{"formula": "PNF2", "sg": "Cmc21", "xc": "r²SCAN+rVV10", "electron mass (along a) [m_e]": 0.56, "electron mass (along b) [m_e]": 0.58, "electron mass (along c) [m_e]": 0.59}